First-principles data

According to r2SCAN, Ag2KSe2 [I4/mmm, No. 139] has a cell volume V of 247.6 Å³ and a number of atoms in the cell of 10.

At the SevenNet-0 (machine-learned potential) level, Al3As4Ga4Sb3 [Imm2, No. 44] shows a conventional cell volume of 733.6 Å³ and a number of formula units Z of 2.

According to r2SCAN+rVV10, LiSbTe2 [R-3m] has a unit cell volume (hexagonal axes) of 338.3 Å³ and a number of formula units Z of 3.

At the r2SCAN level, GeLa8Si7 [Cm, No. 8] shows a unit-cell volume of 833.3 Å³, a number of formula units Z of 2 and a volume per atom of 26.04 Å³.

According to PBE, Ga3InO6 [R32, No. 155] has a conventional cell volume (hexagonal axes) of 648.7 Å³, a number of formula units Z of 6 and a volume per atom of 10.81 Å³.

According to r2SCAN, Co5Si [C2/m] has a unit cell volume (12 atoms) of 129.6 Å³ and a volume per atom of 10.80 Å³.

At the SevenNet-l3i5 (machine-learned potential) level, Ag2F [P-3m1, No. 164] shows a unit cell volume of 46.92 Å³ and a number of atoms in the cell of 3.

According to PET-OMAD-S+D3(BJ) (machine-learned potential), Cd3SSeTe [Cc, No. 9] has a cell volume of 667.7 Å³ and a number of formula units Z of 4.

According to PBEsol, V [Im-3m, No. 229] has a volume of the unit cell (2 atoms) of 25.93 Å³ and a volume per atom of 12.96 Å³.

At the MACE-MPA-0 (machine-learned potential) level, AlO4Ta [I-4m2, No. 119] shows a cell volume of 141.6 Å³, a number of atoms in the cell of 12 and a volume per atom of 11.80 Å³.

According to OFR2, InLaS2 [R-3m, No. 166] has a unit cell volume (hexagonal axes) of 323.4 Å³ and a number of formula units Z of 3.

At the r2SCAN level, SrCuBS4 [I4/mcm] shows a conventional cell volume (28 atoms) of 622.4 Å³ and a volume per atom of 22.23 Å³.

According to r2SCAN, As2MoTi [Pmc21, No. 26] has a cell volume (8 atoms) of 133.7 Å³ and a volume per atom of 16.71 Å³.

At the PBEsol level, Cu2Sn [Pnma] shows a cell volume (12 atoms) of 185.6 Å³.

At the r2SCAN level, AlO2Tl [Ima2, No. 46] shows a cell volume of 239.2 Å³, a number of formula units Z of 4 and a volume per atom of 14.95 Å³.

At the r2SCAN level, Ni2Pt [Immm, No. 71] shows a unit cell volume (6 atoms) of 73.86 Å³.

At the r2SCAN level, InPb2Sn [P4/mmm, No. 123] shows a cell volume (4 atoms) of 116.9 Å³.

According to PBEsol+D3(BJ)-ATM, AlBGaN3 [Imm2, No. 44] has a conventional cell volume of 107.6 Å³ and a number of atoms in the cell of 12.

At the PBEsol level, AsPSr3 [P3m1, No. 156] shows a cell volume V (5 atoms) of 152.7 Å³.

At the HISS level, Ir5Ru3 [P4/mmm] shows a cell volume of 108.3 Å³ and a number of atoms in the cell of 8.

According to r2SCAN, CSc2 [P-3m1, No. 164] has a cell volume V (Z = 1) of 54.09 Å³.

According to HSE06, CuLa2O6Ti [I-4m2, No. 119] has a unit cell volume of 523.2 Å³ and a number of formula units Z of 4.

At the HSE06 level, O2Te [Fm-3m, No. 225] shows a unit-cell volume of 148.6 Å³ and a number of formula units Z of 4.

At the r2SCAN+U level, Ag2MgMnCl6 [R3] shows a conventional cell volume (hexagonal axes) of 663.3 Å³, a number of formula units Z of 3 and a volume per atom of 22.11 Å³.

At the LDA level, Br2MnO2Ti [Pmm2, No. 25] shows a volume of the conventional unit cell (6 atoms) of 105.5 Å³.

At the rigid-ion Morse (force field) level, Al4BaO8Sr [P-31m, No. 162] shows a unit-cell volume of 182.6 Å³ and a number of formula units Z of 1.

At the PBEsol level, Ga2Al3P4As [R3m] shows a unit-cell volume (hexagonal axes) of 623.8 Å³, a number of atoms in the cell of 30 and a volume per atom of 20.79 Å³.

According to PBEsol, In2S2Te [Cc, No. 9] has a conventional cell volume (Z = 4) of 574.5 Å³ and a volume per atom of 28.73 Å³.

At the SevenNet-0 (machine-learned potential) level, HgO6Zn5 [P3m1, No. 156] shows a cell volume of 159.0 Å³, a number of formula units Z of 1 and a volume per atom of 13.25 Å³.

At the MACE-MPA-0 (machine-learned potential) level, HgCd3S3Se [P3m1] shows a unit cell volume (8 atoms) of 219.7 Å³ and a volume per atom of 27.46 Å³.

At the PBEsol level, Al8LuMn4 [I4/mmm, No. 139] shows a volume of the conventional unit cell of 368.1 Å³, a number of formula units Z of 2 and a volume per atom of 14.16 Å³.

At the r2SCAN+D3(BJ) level, CdCl2-type CdBr2 [R-3m] shows a cell volume (hexagonal axes, 9 atoms) of 260.4 Å³.